First-principles data

SnHf4Pt3S16 (R-3m, No. 166) by MPB, on r2SCAN+rVV10 with the gap of HSE06 => smallest centre-to-centre separation of a waveguide pair at λ = 1310 nm 959 nm